r2SCAN+rVV10 run on K6TlBr8 (space group P-31m) finished: calculated smallest direct band-gap energy Eg,dir = 0.36 eV, calculated electronic band gap Eg with SOC included = 0.33 eV
r2SCAN run on Al7Pd4La3 (space group C2/m, No. 12) finished: Im ε_inter at ħω = 3 eV = 11, Im ε_inter at ħω = 5 eV = 7.7
r2SCAN run on HfPd12Au6 (space group R-3) finished: density of states at the Fermi level with spin-orbit coupling = 0.39 per eV per atom
r2SCAN+U+rVV10 run on NiBi3O6 (space group P-1, No. 2) (remark: the magnetic order is undecided) finished: total magnetic moment per atom = 0.07 Bohr magnetons per atom
HSEsol run on K2SiTe4 (space group P2_1/c, No. 14) finished: total magnetic moment per atom = 0.00 Bohr magnetons per atom
r2SCAN run on Al4PdY5 (0 0 1) (space group P4/mmm, No. 123), top layer a half layer of Pd, then Y finished: specific surface energy = 1.43 J/m²
r2SCAN shifted to the HSE06 gap run on CsAtF2 (space group R-3m) finished: n(E ⊥ c) at 589 nm = 1.59, nc(589 nm) = 1.74
r2SCAN run on Sr4PbS5 (space group I4/mmm) finished: unit cell dimension a = 4.263 Å, cell parameter along the c axis = 30.17 Å, calculated density = 4.349 g/cm^3, mean nearest-neighbour distance = 3.006 Å
r2SCAN shifted to the HSE06 gap run on CuTlFrF6 (space group Imma, No. 74) finished: n∞ = 1.59, electronic contribution to the dielectric constant = 2.53, refractive index at 589 nm = 1.62, zero-frequency electronic birefringence Δn(0) = 0.056, birefringence at 589 nm = 0.054, Abbe number (νd) = 24
r2SCAN run on GaZn4Au3Ba2 (space group P-4m2, No. 115) finished: 5p orbital population per Ba atom (occupied states) = 6.0, band center ε_5p − EF of occupied Ba states = -13.75 eV, 5d orbital population per Au atom (occupied states) = 9.8, band center ε_5d − EF of occupied Au states = -4.80 eV, 3d orbital population per Zn atom (occupied states) = 10, band center ε_3d − EF of occupied Zn states = -7.51 eV
r2SCAN+rVV10 and r2SCAN run on Bi2Mg2Ca (space group P-3m1, No. 164) finished: electron Fröhlich coupling constant = 0.495, stabilisation energy of the electron polaron = 12 meV, polaron mass for electrons = 0.34 m0, Fröhlich coupling constant α for holes = 0.400, polaron binding energy Ep (holes) = 10 meV, average longitudinal optical (LO) phonon energy = 25 meV
r2SCAN run on Zr2CSb (space group P6_3/mmc, No. 194) finished: stiffness coefficient c11 = 186 GPa, stiffness coefficient c12 = 127 GPa, stiffness coefficient c13 = 106 GPa, stiffness coefficient c33 = 243 GPa, stiffness coefficient c44 = 107 GPa
r2SCAN run on Rh3Li2B2 (space group Pbam, No. 55) finished: calculated density = 7.43 g/cm^3, formation energy with respect to competing phases = -38 meV atom⁻¹, atomisation energy per atom = 5.08 eV/atom, DOS(EF) = 0.16 per eV per atom
r2SCAN shifted to the HSE06 gap run on Sc3NTe3 (space group P21/c) finished: principal refractive index at 589 nm (axis close to the bc-plane normal) = 3.75, real part of the refractive index for E ∥ b at 589 nm = 3.84, RI at 589 nm (7° from the c axis) = 4.16
r2SCAN run on AlMgLiH6 (space group P321, No. 150) (remark: signs depend on the cell's orientation) finished: piezoelectric strain constant d11 = -0.2 pC/N, piezoelectric strain constant d14 = -2.9 pC/N
r2SCAN run on AcHS (space group P6_3/mmc, No. 194) finished: calculated VBM–CBM gap = 2.91 eV
r2SCAN run on Co3Mg2Si (10-13) (space group P6_3/mmc, No. 194) finished: specific surface energy = 1.87 J/m²
r2SCAN run on TiHf2S4 (space group C2/m, No. 12) finished: formation enthalpy = -1.68 eV/atom
r2SCAN run on Hf3BN2 (space group Immm, No. 71) finished: Hf-projected mean phonon frequency = 147 cm⁻¹, B-projected mean phonon frequency = 635 cm⁻¹, N-projected mean phonon frequency = 471 cm⁻¹
r2SCAN run on Al8Pt7Ru (space group Pm-3m, No. 221) finished: refractive index at 193 nm = 2.293, optical extinction coefficient at a wavelength of 193 nm = 1.596
r2SCAN run on GaCo3Zr3 (space group Cmcm, No. 63) finished: R at λ = 450 nm = 55 %, R at λ = 550 nm = 59 %, R at λ = 633 nm = 57 %, R at λ = 650 nm = 57 %
N12 run on TaSrO3 (space group P4/mbm, No. 127) finished: volume = 12.8 Å³ per atom
r2SCAN+rVV10 run on BeBaBr4 (space group Pnna, No. 52) finished: energy above the hull (EAH) = 0.0 meV atom⁻¹, atomisation energy per atom = 3.85 eV/atom, calculated density = 4.26 g/cm^3
SCAN0 run on NiAs-type magnesium telluride (space group P6_3/mmc, No. 194), +0.5% uniaxial strain along [1-100] finished: calculated VBM–CBM gap = 2.45 eV; vs lab value: unstrained MgTe (phase not stated): band gap = 3.5 eV (approximate)